Calculated properties

formula & space group & system & theory & remark & result \\
\hline
anorthite (CaAl2Si2O8) & P-1 & N on O's site, site 2i at 0.01 0.07 0.33 & DD-RSH-CAM & - & (+2/+3) level relative to the valence band maximum 2.65 eV; (+2/+3) level's depth below the conduction band minimum 6.83 eV; (-1/0) level relative to the valence band maximum 5.42 eV; (-1/0) level's depth below the conduction band minimum 4.05 eV \\
ZrS2 & P63mc & P on S's site, site 2b at 1/3 2/3 0.38 & DD-RSH-CAM & further charges may be stable & (-1/+1) level relative to the valence band maximum 0.75 eV; (-1/+1) level's depth below the conduction band minimum 1.22 eV \\
garnet-type Ca3Zn3Te2O12 & - & lithium substitutional on calcium & DD-RSH-CAM & further charges may be stable & (-1/0) level relative to the valence band maximum 2.25 eV; (-1/0) level's depth below the conduction band minimum 3.76 eV \\
SrCa2Se3 & P-3m1, no. 164 & nitrogen substitutional on selenium, 2d (1/3, 2/3, z) with z = 0.82 & r2SCAN+rVV10 with HSE06 band edges & - & (0/+2) level relative to the valence band maximum 0.38 eV; (0/+2) level's depth below the conduction band minimum 2.59 eV; (-1/0) level relative to the valence band maximum 1.05 eV; (-1/0) level's depth below the conduction band minimum 1.92 eV \\
ScTiSbO6 & P-31c & Si on Sb's site & r2SCAN with HSE06 band edges & - & (-1/0) level relative to the valence band maximum 1.17 eV; (-1/0) level's depth below the conduction band minimum 3.26 eV \\
2H-MoSeS & P63mc & S vacancy & r2SCAN+rVV10 with HSE06 band edges & - & (-1/0) level relative to the valence band maximum 1.00 eV; (-1/0) level's depth below the conduction band minimum 0.37 eV \\
Mg6Se5S & C2/m, no. 12 & aluminum substitutional on magnesium, site multiplicity 4, Wyckoff letter i, coordinates 0.26, 0, 0.75 & DFT-HSE06 & further charges may be stable & (-1/+1) level relative to the valence band maximum 2.53 eV; (-1/+1) level's depth below the conduction band minimum 0.25 eV \\
orthorhombic barium fluoride & - & sodium substitutional on barium & DFT-HSE06 & further charges may be stable & (-1/0) level relative to the valence band maximum 1.16 eV; (-1/0) level's depth below the conduction band minimum 7.96 eV \\